DFT results

rock-salt HfN in Fm-3m, No. 225, ε_biax = +2% in the (001) plane; DFT (PBEsol) (remark: without LO-TO splitting); highest phonon wavenumber at q = 0 (without LO–TO splitting): 521 1/cm
perovskite-type YRh3B in Pm-3m; DFT (PBEsol) (remark: without LO-TO splitting); highest phonon wavenumber at q = 0 (without LO–TO splitting): 548 1/cm